Simulation summary

According to GGA-PBEsol, NaAlSi [P4/nmm] (at 6 GPa) has a standard entropy at 298.15 K of 75.03 J/(mol K).